Simulation summary

DFT-HSE06 gives H on O's site in amorphous SiO2 (remark: this method missed its lab check; a learned potential made the glass; HSE06 spreads holes too much in silica) a standard deviation over sites of the vertical level above valence band (charge 0 to +1) of 0.18 eV, a standard deviation over sites of the vertical level above valence band (charge 0 to -1) of 0.09 eV and a standard deviation over sites of the vertical level above valence band (charge -1 to 0) of 0.80 eV.